DFT results

| crystal | symmetry | system | theory | remark | formation energy per atom [eV atom⁻¹] | measured |
|---|---|---|---|---|---|---|
| BaLaAlO4 | I4mm | - | SCAN+rVV10 | - | -3.49 | - |
| MgAl2GeO6 | P-3m1 | - | rev-vdW-DF2 | - | -2.63 | - |
| NaHfS2 | R-3m | - | r2SCANh | - | -1.69 | - |
| Ba2NiWO6 | Fm-3m | - | r2SCAN, corrected for spin-orbit coupling | - | -2.62 | - |
| GaNbO₄ (gallium niobium oxide) | No. 13 | - | r2SCAN | - | -2.57 | - |
| AgPdAuF6 | P42nm | - | r2SCAN | - | -1.23 | - |
| K5VO4F2 | Amm2 | - | r2SCAN | - | -2.52 | - |
| Zr-Co compound ZrCo₅ | No. 191 | - | RPA@PBEsol | doubtful: it includes the strain energy of another functional's geometry | -0.08 | - |
| AlV4S8 | F-43m | - | optB88-vdW | - | -1.12 | - |
| Mg-Ni-Pt compound Mg₄NiPt₅ | No. 123 | - | r2SCAN | - | -0.73 | - |
| RbKCl₂ (rubidium potassium chloride) | No. 225 | - | LDA | - | -2.11 | - |
| monoclinic CrCl₃ | - | - | SCAN | - | -1.58 | formation enthalpy -560 kJ/mol (monoclinic) |
| TiIr2.25Zn0.75 | Pm-3m | random alloy | r2SCAN | - | -0.69 | - |
| K₂TlLaO₄ (potassium thallium lanthanum oxide) | No. 10 | - | r2SCAN | - | -1.98 | - |
| Li2RhO3 | Fddd | - | r2SCAN | - | -1.58 | - |
| ZrGeTe3 | R-3 | - | r2SCAN | - | -0.53 | - |
| Cu2O(SO4) | C2/m | - | B3LYP | - | -1.08 | formation enthalpy -223.8 kcal/mol (single crystal, 298 K) |
| Ge₂BN₃Cl₂ | No. 150 | spin polarization neglected | r2SCAN+rVV10 | - | -0.78 | - |
| YVIr₂Sb₂ (yttrium vanadium iridium antimonide) | No. 31 | - | r2SCAN | - | -0.76 | - |
| Ag-Al compound Ag₄Al | No. 12 | - | PBEsol | - | -0.08 | - |